r2SCAN with spin–orbit coupling gives holes in Al2GeO (space group I-42d) (remark: The undoped crystal's own electrons and holes change the coefficient by 10 μV/K or more up to 10²⁰ per cm³ at 300 K, up to 10²¹ at 600 K and up to 10²¹ at 900 K, and the second set's often at heavier doping and lower temperature too. Those values hang on the overlap, and on giving electrons and holes the same relaxation time. r2SCAN can close a real gap. HSE06 gives these bands no gap) a Seebeck coefficient (1e+18 cm⁻³ doping, 900 K) of 18 uV/K, a Seebeck coefficient (1e+19 cm⁻³ doping, 900 K) of 19 uV/K, a Seebeck coefficient (1e+20 cm⁻³ doping, 900 K) of 26 uV/K and a Seebeck coefficient (1e+21 cm⁻³ doping, 900 K) of 55 uV/K. HSE06 with spin–orbit coupling gives electron transport in Y2ZnS4 (space group Pnma) a Seebeck coefficient (1e+18 cm⁻³ doping, 900 K) of -704 uV/K, a Seebeck coefficient (1e+19 cm⁻³ doping, 900 K) of -506 uV/K, a Seebeck coefficient (1e+20 cm⁻³ doping, 900 K) of -310 uV/K and a Seebeck coefficient (1e+21 cm⁻³ doping, 900 K) of -129 uV/K. r2SCAN with spin–orbit coupling predicts that electron transport in Bi2Sn4Se7 (space group C2/m) (remark: The undoped crystal's own electrons and holes change the coefficient by 10 μV/K or more up to 10²⁰ per cm³ at 300 K, up to 10²⁰ at 600 K and up to 10²¹ at 900 K, and the second set's often at heavier doping and lower temperature too. Those values hang on the overlap, and on giving electrons and holes the same relaxation time. r2SCAN can close a real gap. HSE06 gives these bands no gap) has a Seebeck coefficient (1e+18 cm⁻³ doping, 900 K) of -42 uV/K, a Seebeck coefficient (1e+19 cm⁻³ doping, 900 K) of -44 uV/K, a Seebeck coefficient (1e+20 cm⁻³ doping, 900 K) of -56 uV/K and a Seebeck coefficient (1e+21 cm⁻³ doping, 900 K) of -62 uV/K. HSE06 with spin–orbit coupling gives hole carriers in Ba2PdO3 (space group Immm) a Seebeck coefficient (1e+18 cm⁻³ doping, 900 K) of 749 uV/K, a Seebeck coefficient (1e+19 cm⁻³ doping, 900 K) of 551 uV/K, a Seebeck coefficient (1e+20 cm⁻³ doping, 900 K) of 354 uV/K and a Seebeck coefficient (1e+21 cm⁻³ doping, 900 K) of 175 uV/K. HSE06 with spin–orbit coupling predicts that electron transport in CsCl-type RuSi (space group Pm-3m) has a Seebeck coefficient (1e+18 cm⁻³ doping, 900 K) of -14 uV/K, a Seebeck coefficient (1e+19 cm⁻³ doping, 900 K) of -14 uV/K, a Seebeck coefficient (1e+20 cm⁻³ doping, 900 K) of -14 uV/K and a Seebeck coefficient (1e+21 cm⁻³ doping, 900 K) of -8 uV/K. r2SCAN with spin–orbit coupling gives electron transport in Bi3InO7 (space group C222_1) (remark: The undoped crystal's own electrons and holes change the coefficient by 10 μV/K or more up to 10¹⁹ per cm³ at 300 K, up to 10²⁰ at 600 K and up to 10²¹ at 900 K, and the second set's often at heavier doping and lower temperature too. Those values hang on the gap, and on giving electrons and holes the same relaxation time. r2SCAN usually makes a gap too narrow. HSE06 gives these bands a gap of 0.39 eV) a Seebeck coefficient (1e+18 cm⁻³ doping, 900 K) of 0 uV/K, a Seebeck coefficient (1e+19 cm⁻³ doping, 900 K) of -2 uV/K, a Seebeck coefficient (1e+20 cm⁻³ doping, 900 K) of -27 uV/K and a Seebeck coefficient (1e+21 cm⁻³ doping, 900 K) of -122 uV/K. r2SCAN with spin–orbit coupling predicts that electron transport in CaCrO4 (space group I4_1/amd) has a Seebeck coefficient (1e+18 cm⁻³ doping, 900 K) of -691 uV/K, a Seebeck coefficient (1e+19 cm⁻³ doping, 900 K) of -493 uV/K, a Seebeck coefficient (1e+20 cm⁻³ doping, 900 K) of -299 uV/K and a Seebeck coefficient (1e+21 cm⁻³ doping, 900 K) of -129 uV/K. HSE06 with spin–orbit coupling predicts that electron transport in Bi3SbTe6 (space group P2_1/m) has a Seebeck coefficient (1e+20 cm⁻³ doping, 900 K) of -208 uV/K. HSE06 with spin–orbit coupling predicts that electron transport in wurtzite InAs (space group P6_3mc) has a Seebeck coefficient (1e+18 cm⁻³ doping, 900 K) of -190 uV/K and a Seebeck coefficient (1e+19 cm⁻³ doping, 900 K) of -97 uV/K. r2SCAN with spin–orbit coupling gives hole carriers in Si (remark: The undoped crystal's own electrons and holes change the coefficient by 10 μV/K or more up to 10¹⁹ per cm³ at 900 K, and the second set's often at heavier doping and lower temperature too. Those values hang on the gap, and on giving electrons and holes the same relaxation time. r2SCAN usually makes a gap too narrow. HSE06 gives these bands a gap of 1.13 eV) a Seebeck coefficient (1e+18 cm⁻³ doping, 900 K) of 179 uV/K, a Seebeck coefficient (1e+19 cm⁻³ doping, 900 K) of 435 uV/K, a Seebeck coefficient (1e+20 cm⁻³ doping, 900 K) of 262 uV/K and a Seebeck coefficient (1e+21 cm⁻³ doping, 900 K) of 98 uV/K. r2SCAN with spin–orbit coupling predicts that hole carriers in Bi2Se3 (space group P2_1/m) (remark: The undoped crystal's own electrons and holes change the coefficient by 10 μV/K or more up to 10¹⁹ per cm³ at 600 K and up to 10²⁰ at 900 K, and the second set's often at heavier doping and lower temperature too. Those values, of which some even have their sign reversed, hang on the gap, and on giving electrons and holes the same relaxation time. r2SCAN usually makes a gap too narrow. HSE06 gives these bands a gap of 0.62 eV) has a Seebeck coefficient (1e+18 cm⁻³ doping, 900 K) of -124 uV/K, a Seebeck coefficient (1e+19 cm⁻³ doping, 900 K) of 78 uV/K, a Seebeck coefficient (1e+20 cm⁻³ doping, 900 K) of 318 uV/K and a Seebeck coefficient (1e+21 cm⁻³ doping, 900 K) of 146 uV/K. r2SCAN with spin–orbit coupling gives holes in RuAsP (space group Pmn21) (remark: The undoped crystal's own electrons and holes change the coefficient by 10 μV/K or more up to 10¹⁸ per cm³ at 600 K and up to 10¹⁹ at 900 K, and the second set's often at heavier doping and lower temperature too. Those values hang on the gap, and on giving electrons and holes the same relaxation time. r2SCAN usually makes a gap too narrow. HSE06 gives these bands a gap of 0.98 eV) a Seebeck coefficient (1e+18 cm⁻³ doping, 900 K) of 76 uV/K, a Seebeck coefficient (1e+19 cm⁻³ doping, 900 K) of 326 uV/K, a Seebeck coefficient (1e+20 cm⁻³ doping, 900 K) of 374 uV/K and a Seebeck coefficient (1e+21 cm⁻³ doping, 900 K) of 205 uV/K. HSE06 with spin–orbit coupling gives hole carriers in Te2Se (space group P6_3mc) a Seebeck coefficient (1e+18 cm⁻³ doping, 900 K) of -32 uV/K, a Seebeck coefficient (1e+19 cm⁻³ doping, 900 K) of 177 uV/K, a Seebeck coefficient (1e+20 cm⁻³ doping, 900 K) of 340 uV/K and a Seebeck coefficient (1e+21 cm⁻³ doping, 900 K) of 159 uV/K. r2SCAN with spin–orbit coupling predicts that electron transport in AlSe (space group P6_3/mmc) has a Seebeck coefficient (1e+18 cm⁻³ doping, 900 K) of -678 uV/K, a Seebeck coefficient (1e+19 cm⁻³ doping, 900 K) of -480 uV/K, a Seebeck coefficient (1e+20 cm⁻³ doping, 900 K) of -286 uV/K and a Seebeck coefficient (1e+21 cm⁻³ doping, 900 K) of -115 uV/K. r2SCAN with spin–orbit coupling gives electron transport in LiCa4B3N6 (space group Im-3m) a Seebeck coefficient (1e+18 cm⁻³ doping, 900 K) of -528 uV/K, a Seebeck coefficient (1e+19 cm⁻³ doping, 900 K) of -332 uV/K and a Seebeck coefficient (1e+20 cm⁻³ doping, 900 K) of -152 uV/K. HSE06 with spin–orbit coupling predicts that electron transport in CaAu2F12 (space group C2) (remark: The electrons are so heavy that they may hop rather than move in bands, which the calculation assumes) has a Seebeck coefficient (1e+18 cm⁻³ doping, 900 K) of -832 uV/K, a Seebeck coefficient (1e+19 cm⁻³ doping, 900 K) of -634 uV/K, a Seebeck coefficient (1e+20 cm⁻³ doping, 900 K) of -436 uV/K and a Seebeck coefficient (1e+21 cm⁻³ doping, 900 K) of -237 uV/K. HSE06 with spin–orbit coupling gives holes in rhombohedral AgBiSe2 (space group R-3m) a Seebeck coefficient (1e+18 cm⁻³ doping, 900 K) of 144 uV/K, a Seebeck coefficient (1e+19 cm⁻³ doping, 900 K) of 281 uV/K, a Seebeck coefficient (1e+20 cm⁻³ doping, 900 K) of 323 uV/K and a Seebeck coefficient (1e+21 cm⁻³ doping, 900 K) of 146 uV/K. r2SCAN with spin–orbit coupling gives hole carriers in G-La2Si2O7 (remark: The holes are so heavy that they may hop rather than move in bands, which the calculation assumes) a Seebeck coefficient (1e+18 cm⁻³ doping, 900 K) of 852 uV/K, a Seebeck coefficient (1e+19 cm⁻³ doping, 900 K) of 654 uV/K, a Seebeck coefficient (1e+20 cm⁻³ doping, 900 K) of 456 uV/K and a Seebeck coefficient (1e+21 cm⁻³ doping, 900 K) of 260 uV/K. HSE06 with spin–orbit coupling predicts that hole carriers in Li4Ca2MgSi2N6 (space group C2/m) has a Seebeck coefficient (1e+18 cm⁻³ doping, 900 K) of 810 uV/K, a Seebeck coefficient (1e+19 cm⁻³ doping, 900 K) of 612 uV/K, a Seebeck coefficient (1e+20 cm⁻³ doping, 900 K) of 414 uV/K and a Seebeck coefficient (1e+21 cm⁻³ doping, 900 K) of 217 uV/K. HSE06 with spin–orbit coupling gives electrons in BaCa2(CO3)2F2 (space group Cmcm) a Seebeck coefficient (1e+18 cm⁻³ doping, 900 K) of -722 uV/K, a Seebeck coefficient (1e+19 cm⁻³ doping, 900 K) of -524 uV/K, a Seebeck coefficient (1e+20 cm⁻³ doping, 900 K) of -326 uV/K and a Seebeck coefficient (1e+21 cm⁻³ doping, 900 K) of -136 uV/K. HSE06 with spin–orbit coupling predicts that holes in Cs6OCl4 (space group R-3c) (remark: The holes are so heavy that they may hop rather than move in bands, which the calculation assumes) has a Seebeck coefficient (1e+18 cm⁻³ doping, 900 K) of 820 uV/K, a Seebeck coefficient (1e+19 cm⁻³ doping, 900 K) of 622 uV/K, a Seebeck coefficient (1e+20 cm⁻³ doping, 900 K) of 423 uV/K and a Seebeck coefficient (1e+21 cm⁻³ doping, 900 K) of 219 uV/K. r2SCAN with spin–orbit coupling predicts that holes in BaZrWO6 (space group P-31c) has a Seebeck coefficient (1e+18 cm⁻³ doping, 900 K) of 758 uV/K, a Seebeck coefficient (1e+19 cm⁻³ doping, 900 K) of 560 uV/K, a Seebeck coefficient (1e+20 cm⁻³ doping, 900 K) of 364 uV/K and a Seebeck coefficient (1e+21 cm⁻³ doping, 900 K) of 183 uV/K. HSE06 with spin–orbit coupling gives electron transport in Li2AuIn (space group F-43m) a Seebeck coefficient (1e+18 cm⁻³ doping, 900 K) of -1 uV/K, a Seebeck coefficient (1e+19 cm⁻³ doping, 900 K) of -1 uV/K, a Seebeck coefficient (1e+20 cm⁻³ doping, 900 K) of -1 uV/K and a Seebeck coefficient (1e+21 cm⁻³ doping, 900 K) of 0 uV/K. HSE06 with spin–orbit coupling gives electron transport in pyrite-type ZnSe2 a Seebeck coefficient (1e+18 cm⁻³ doping, 900 K) of -710 uV/K, a Seebeck coefficient (1e+19 cm⁻³ doping, 900 K) of -512 uV/K, a Seebeck coefficient (1e+20 cm⁻³ doping, 900 K) of -316 uV/K and a Seebeck coefficient (1e+21 cm⁻³ doping, 900 K) of -136 uV/K. r2SCAN with spin–orbit coupling gives holes in w-BN (space group P63mc) a Seebeck coefficient (1e+18 cm⁻³ doping, 900 K) of 690 uV/K, a Seebeck coefficient (1e+19 cm⁻³ doping, 900 K) of 492 uV/K, a Seebeck coefficient (1e+20 cm⁻³ doping, 900 K) of 297 uV/K and a Seebeck coefficient (1e+21 cm⁻³ doping, 900 K) of 128 uV/K. r2SCAN with spin–orbit coupling gives hole carriers in LuBiO3 (space group R3c) a Seebeck coefficient (1e+18 cm⁻³ doping, 900 K) of 868 uV/K, a Seebeck coefficient (1e+19 cm⁻³ doping, 900 K) of 669 uV/K, a Seebeck coefficient (1e+20 cm⁻³ doping, 900 K) of 471 uV/K and a Seebeck coefficient (1e+21 cm⁻³ doping, 900 K) of 271 uV/K. r2SCAN with spin–orbit coupling predicts that electrons in BaCuScS3 (space group Cmcm) (remark: The undoped crystal's own electrons and holes change the coefficient by 10 μV/K or more up to 10¹⁸ per cm³ at 900 K, and the second set's often at heavier doping and lower temperature too. Those values hang on the gap, and on giving electrons and holes the same relaxation time. r2SCAN usually makes a gap too narrow. HSE06 gives these bands a gap of 1.76 eV) has a Seebeck coefficient (1e+18 cm⁻³ doping, 900 K) of -592 uV/K, a Seebeck coefficient (1e+19 cm⁻³ doping, 900 K) of -420 uV/K, a Seebeck coefficient (1e+20 cm⁻³ doping, 900 K) of -230 uV/K and a Seebeck coefficient (1e+21 cm⁻³ doping, 900 K) of -82 uV/K. r2SCAN with spin–orbit coupling predicts that holes in GaAl3O6 (space group P-1) has a Seebeck coefficient (1e+18 cm⁻³ doping, 900 K) of 799 uV/K, a Seebeck coefficient (1e+19 cm⁻³ doping, 900 K) of 601 uV/K, a Seebeck coefficient (1e+20 cm⁻³ doping, 900 K) of 403 uV/K and a Seebeck coefficient (1e+21 cm⁻³ doping, 900 K) of 208 uV/K. HSE06 with spin–orbit coupling predicts that electron transport in MgSn(SO4)2 (space group C2/m) has a Seebeck coefficient (1e+18 cm⁻³ doping, 900 K) of -756 uV/K, a Seebeck coefficient (1e+19 cm⁻³ doping, 900 K) of -558 uV/K, a Seebeck coefficient (1e+20 cm⁻³ doping, 900 K) of -360 uV/K and a Seebeck coefficient (1e+21 cm⁻³ doping, 900 K) of -165 uV/K. r2SCAN with spin–orbit coupling predicts that electron transport in CuCoSnS4 (space group Imma) (remark: The undoped crystal's own electrons and holes change the coefficient by 10 μV/K or more up to 10¹⁹ per cm³ at 600 K and up to 10²⁰ at 900 K, and the second set's often at heavier doping and lower temperature too. Those values hang on the gap, and on giving electrons and holes the same relaxation time. r2SCAN usually makes a gap too narrow) has a Seebeck coefficient (1e+18 cm⁻³ doping, 900 K) of -189 uV/K, a Seebeck coefficient (1e+19 cm⁻³ doping, 900 K) of -263 uV/K, a Seebeck coefficient (1e+20 cm⁻³ doping, 900 K) of -327 uV/K and a Seebeck coefficient (1e+21 cm⁻³ doping, 900 K) of -159 uV/K. r2SCAN with spin–orbit coupling gives hole carriers in C (space group R-3m) (remark: The undoped crystal's own electrons and holes change the coefficient by 10 μV/K or more up to 10²⁰ per cm³ at 300 K, up to 10²⁰ at 600 K and up to 10²⁰ at 900 K, and the second set's often at heavier doping and lower temperature too. Those values, of which some even have their sign reversed, hang on the overlap, and on giving electrons and holes the same relaxation time. r2SCAN can close a real gap. HSE06 gives these bands no gap) a Seebeck coefficient (1e+18 cm⁻³ doping, 900 K) of -2 uV/K, a Seebeck coefficient (1e+19 cm⁻³ doping, 900 K) of 2 uV/K, a Seebeck coefficient (1e+20 cm⁻³ doping, 900 K) of 39 uV/K and a Seebeck coefficient (1e+21 cm⁻³ doping, 900 K) of 48 uV/K. HSE06 with spin–orbit coupling gives electron transport in Ag2CdO4 (space group I4_1/amd) a Seebeck coefficient (1e+18 cm⁻³ doping, 900 K) of -747 uV/K, a Seebeck coefficient (1e+19 cm⁻³ doping, 900 K) of -549 uV/K, a Seebeck coefficient (1e+20 cm⁻³ doping, 900 K) of -351 uV/K and a Seebeck coefficient (1e+21 cm⁻³ doping, 900 K) of -159 uV/K.